Computed values

With r²SCAN with HSE06 band edges, we obtain for interstitial Ge in Hf3GeO8 (P-43m) (in the growth that favours it most) a formation energy for E$_F$ in the middle of the band gap of 6.37 eV.
Calculations on Rb2Ag2HfTe4 (C222) with r²SCAN+rVV10 yield an elastic stiffness C44 of 9.3 GPa, an elastic stiffness C55 of 12.1 GPa and an elastic stiffness C66 of 10.1 GPa.
With HSE06, we obtain for the O vacancy complexed with the H interstitial in HfO$_2$ (Pca2$_1$) a metastable (+3/+2) thermodynamic transition level above the valence band edge of 3.70 eV, a metastable (+3/+2) thermodynamic transition level below the conduction band edge of 2.39 eV, a metastable (-1/-2) thermodynamic transition level above the valence band edge of 5.63 eV, a metastable (-1/-2) thermodynamic transition level below the conduction band edge of 0.46 eV, a metastable (-2/-3) thermodynamic transition level above the valence band edge of 5.42 eV and a metastable (-2/-3) thermodynamic transition level below the conduction band edge of 0.67 eV.
With r²SCAN+rVV10 and r²SCAN, we obtain for ε-MoO$_3$ a strongest infrared line wavenumber of 534 cm-1, an I$_{IR}$ of the strongest band of 1801 km/mol, a total intensity of the IR-active modes of 5653 km/mol and a highest polar LO phonon frequency of 1061 cm-1.